- Ti2VSi2 (P4/mbm), +0.5% uniaxial strain along [110]: HISS electronic DOS in a window of about ±0.2 eV centered on the Fermi energy 0.315 states/eV per atom, total energy per atom referenced to zero strain 0.334 meV/atom, uniaxial tensile stress (negative in compression) 1.434 GPa
- SrCaS6 (C2): r2SCAN + spin-orbit coupling σ/τ at zero doping and T = 600 K 1.5e-05 ×10¹⁸ per Ω m s, σ/τ at zero doping and T = 900 K 0.0020 ×10¹⁸ per Ω m s
- Mn$_5$Co$_2$ (R$\bar{3}$m): r2SCAN elastic shear modulus 55 GPa
- Mg$_{14}$AlSb (P$\bar{6}$m2): r2SCAN ρλ figure of merit along the worst transport axis 19.2 ×10⁻¹⁶ Ω m²
- Tl$_2$Ta$_2$O$_7$ (Fd$\bar{3}$m): r2SCAN absorptive part of the interband relative permittivity at 3 eV 3.9, absorptive part of the interband relative permittivity at 5 eV 8.5
- Si$_5$As$_3$H$_3$ (P6$_3$): r2SCAN atomic volume 22.6 Å³ per atom
- KPN2 (I-42d): r2SCAN minimum phosphorus–nitrogen bond distance d$_{min}$ 1.63 Å, minimum potassium–nitrogen bond distance d$_{min}$ 2.75 Å
- InGa$_5$Sb$_6$ (P31m): r2SCAN atomic volume 29.8 Å³ per atom
- Na$_3$AuO$_2$ (Ibam): r2SCAN E$_{hull}$ 0.0 meV/atom, atomization energy per atom 3.26 eV per atom, density 5.70 g/cm^3, formation energy E$_f$ calculated with spin–orbit coupling (SOC) -1.200 eV per atom
- Si$_{0.93}$Sr$_{0.07}$O$_x$N$_y$ glass (N/(N+O) = 0.78): r2SCAN (remark: a learned potential made the glass) static relative permittivity 8.125
- ScRh$_4$In$_3$(101) surface (I4/mmm), terminated by half a layer of In over Rh, In, Rh and Sc: r2SCAN perpendicular relaxation of the outermost indium atoms away from the slab's central plane -0.12 Å
- Ru4NiPdAl4 (Amm2): PBEsol (remark: doubtful: the cell and its end members may not have kept one structure) formation energy referenced to the I4mm phases of Ru$_2$NiAl$_2$ and Ru$_2$PdAl$_2$ 18.54 meV/atom
- CeRh$_3$ (Pm$\bar{3}$m): r2SCAN temperature coefficient of resistivity at 300 K 0.35 % per K, 77 K resistivity 2.3 uOhm cm, 8 nm wire resistivity at 300 K along the best of three axes 20 uOhm cm, electronic mean free path λ at T = 300 K weighted by contribution to the current 6.6 nm, τ$_{Drude}$ (300 K) 12 fs, electronic heat conductivity λ$_e$ at 300 K by the Wiedemann–Franz–Lorenz law 55 W/mK
- YCu$_4$Co$_3$O$_{12}$ (Im$\bar{3}$): HSE06 calculated VBM–CBM gap 1.99 eV
- SrMgPt$_2$Al$_2$ (P$\bar{3}$m1): r2SCAN EFG V$_{zz}$ (Sr) -5.54 ×10²¹ V/m², Sr-site field-gradient asymmetry parameter 0.00, absolute value of eQV_zz/h at the strontium nucleus 40.8 MHz, max. NQR freq. (Sr) 6.81 MHz, EFG V$_{zz}$ (Mg) 0.95 ×10²¹ V/m², Mg-site field-gradient asymmetry parameter 0.00
- Pm-3m KZnF3(110) on Pnma La2TiO5(100): r2SCAN+rVV10 work of separation per unit area 1.59 J/m2, shortest nearest-neighbor distance across the interface 1.95 Å, interfacial dipole shift 1.40 eV
- amorphous In70Zn16Si14 oxide: r2SCAN (remark: a learned potential made the glass) static relative permittivity 13.947
- Au$_2$Al$_2$SeS$_3$ (C2): HSE06 calculated VBM–CBM gap 2.70 eV
- Na$_6$PuO$_6$ (R$\bar{3}$): r2SCAN E$_{hull}$ 7 meV/atom, atomization energy per atom 4.12 eV per atom, density 4.43 g/cm^3, formation energy E$_f$ calculated with spin–orbit coupling (SOC) -2.089 eV per atom
- Y3NiAlS7 (P63): r2SCAN separation of the two highest valence bands in the VBM spin channel 0.00 eV
- NbWSn$_2$Te$_8$ (Pmm2): r2SCAN+rVV10 formation energy per atom -0.08 eV per atom
- EuNi$_4$B (P6/mmm), 151Eu Mössbauer spectroscopy: r2SCAN site-averaged isomer shift δ$_{IS}$ (rel. to EuF$_3$) -2.5 mm/s
- B2 barium monotelluride: r2SCAN+rVV10 E$_{hull}$ 140 meV/atom, atomization energy per atom 4.34 eV per atom, density 5.89 g/cm^3, formation energy E$_f$ calculated with spin–orbit coupling (SOC) -1.967 eV per atom [observed: BaTe (Fm-3m): cohesive energy = 707 kJ/mol (heats of formation), formation enthalpy = -64.4 kcal/mol (298 K); BaTe (phase not stated): density = 5.13 g/cm³ (cubic)]
- Mn$_2$VSn (Fm$\bar{3}$m): r2SCAN 400–700 nm absorption cross section per volume of a sphere in water in the small-particle limit 11 μm²/μm³, 700–1350 nm absorption cross section per volume of a sphere in water in the small-particle limit 3.0 μm²/μm³